compound	space group	case	theory	surface electron affinity (EA) [eV]
Ag₂SiTe₃ (001)	P2₁/c	terminated by Ag over Te, from the bulk band edges	r²SCAN+rVV10	4.2
Ca5SnTe6	C2/m	(131) surface, ending in Ca5SnTe6 over Ca5SnTe6, from the bulk band edges	HSE06	2.5
Ga₄AlP₃Sb₂ (010)	Cm	6.1 Å thick	optPBE-vdW	4.9
BaPtTe (112̄0)	P6₃/mmc	4.6 Å thick	HSE06	2.5
CaMoO4	C2/m	(010) surface, ending in 2 O (out of 6 O) over Ca, half a plane of Mo, 4 O (out of 6 O) and Ca2Mo2O4, from the bulk band edges	HSE06	2.4
CsNa₂F₃ (010)	Immm	4.6 Å thick	HSE06	0.8
WSSe	Pmma	2D sheet, 1 ML	HSE06+D3(BJ)	3.6
Y₆TeO₁₂ (112̄0)	R3̄	terminated by Y over O, from the bulk band edges	r2SCAN	0.9
BeAl₂SiN₄ (101)	I4̄2m	terminated by a half-occupied layer of Be over N, from the bulk band edges	HSE06	2.3
monoclinic Nb₁₂WO₃₃ (001)	-	terminated by a half-occupied layer of O over O and Nb, from the bulk band edges	HSE06	5.1
Ag2MgFeF7	Imma	(013) surface, ending in 2 F over 2 F and AgMg2Fe, from the bulk band edges	HSE06	4.3
BaGa₂Se₄ (001)	Cccm	terminated by a half-occupied layer of Ba over Se, from the bulk band edges	HSE06	1.8